trigonal magnesium manganese telluride (MgMn5Te6) [P3m1] | LDA+U | net magnetization 2.1 Bohr magnetons per atom
La6BiSe4 [Cmcm] | r2SCAN+rVV10 | net magnetization 0.0 Bohr magnetons per atom
PtIn2GeS5 [C2/m] | r2SCAN+rVV10 | net magnetization 0.0 Bohr magnetons per atom
monoclinic intermetallic FeCo2Pt4Ni [P2/m], +0.5% (100) biaxial strain | DFT (r2SCAN) | net magnetization 1.2 Bohr magnetons per atom
Fe2PtPdNi4 [Pmm2] | rMS-RPBEl | net magnetization 1.3 Bohr magnetons per atom
CoPt2 [Immm] | DFT (r2SCAN) | net magnetization 0.9 Bohr magnetons per atom
cubic cerium actinium oxide (Ce2Ac2O7) [Fd-3m] | r2SCAN+rVV10 | net magnetization 0.0 Bohr magnetons per atom
tetragonal holmium manganese silicide (HoMn2Si2) [I4/mmm], (100) surface plane, 3.8-Å-thick slab | DFT (r2SCAN) (remark: doubtful: the cell isn't fully relaxed) | net magnetization 2.3 Bohr magnetons per atom
tetragonal intermetallic Pd2Pb4Bi5 [I4/mmm] | optB86b-vdW | net magnetization 0.0 Bohr magnetons per atom
ScNi2Cd [Fm-3m], on the lattice of ScPd2Cd | WC | net magnetization 0.0 Bohr magnetons per atom
rhombohedral calcium mercury oxide (Ca2HgO3) [R-3m] | hybrid DFT (HSE06) | net magnetization 0.0 Bohr magnetons per atom
orthorhombic strontium europium hafnium oxide (SrEuHf2O6) [Cmmm] | DFT (r2SCAN) | net magnetization 0.0 Bohr magnetons per atom
cubic palladium tin sulfide (PdSnS) [P213] | DFT (r2SCAN) | net magnetization 0.0 Bohr magnetons per atom
triclinic BeGa19Nb4PO40 [P1] | DFT (r2SCAN) | net magnetization 0.0 Bohr magnetons per atom
cubic potassium lithium cadmium fluoride (K2LiCdF6) [Fm-3m] | DFT (r2SCAN) | net magnetization 0.1 Bohr magnetons per atom
rhombohedral magnesium tin arsenide (MgSn2As2) [R-3m] | vdW-DF-cx | net magnetization 0.0 Bohr magnetons per atom
cubic strontium niobium vanadium oxide (Sr4Nb3VO12) [Im-3m] | r2SCAN+U | net magnetization 0.0 Bohr magnetons per atom
MnAl [P-1] | DFT (r2SCAN) | net magnetization 0.0 Bohr magnetons per atom
hexagonal technetium germanide (Tc3Ge) [P63/mmc] | DFT (r2SCAN) (remark: the magnetic order is undecided) | net magnetization 0.0 Bohr magnetons per atom
triclinic sodium nickel oxide (Na2Ni2O5) [P1] | r2SCAN+U | net magnetization 0.0 Bohr magnetons per atom
rhombohedral SrLa3Mn3CrO12 [R3] | r2SCAN+U | net magnetization 0.4 Bohr magnetons per atom
trigonal CdPdTeO6 [P-31c] | r2SCAN+rVV10 | net magnetization 0.0 Bohr magnetons per atom
tetragonal intermetallic Mg3FePt4 [P4/mmm] | DFT (r2SCAN) | net magnetization 0.0 Bohr magnetons per atom
CrFe4Co [P4/mmm] | DFT (r2SCAN) | net magnetization 1.9 Bohr magnetons per atom
tetragonal intermetallic MnFe2Co [I4/mmm] | DFT (r2SCAN) | net magnetization 0.7 Bohr magnetons per atom
(110)-oriented B2 DyAl surface, 5.0-Å-thick slab | PBEsol+SOC | net magnetization 2.4 Bohr magnetons per atom
orthorhombic intermetallic Fe8InGaAl6 [Fmmm], spin-polarized, FM | DFT (r2SCAN) | net magnetization 0.9 Bohr magnetons per atom
monoclinic Na3PuO4(O2) [P21/c] | DFT (r2SCAN) | net magnetization 0.0 Bohr magnetons per atom
monoclinic magnesium technetium chloride (MgTcCl6) [C2/m] | r2SCAN+rVV10 | net magnetization 0.0 Bohr magnetons per atom
cubic intermetallic Nb6CoRu [Pm-3] | DFT (r2SCAN) | net magnetization 0.0 Bohr magnetons per atom
trigonal LaMgZnNbN4 [P31] | DFT (r2SCAN) | net magnetization 0.0 Bohr magnetons per atom
monoclinic intermetallic Ba3Sr8Ca3 [C2/m] | DFT (r2SCAN) | net magnetization 0.2 Bohr magnetons per atom